First-principles data

formula, symmetry, system, method, electronic heat capacity coefficient γ [mJ/(mol K²)]
hexagonal Sc6RuSe2, P-62m, on the lattice of Sc6RuTe2, PBEsol+DMFT, 21.663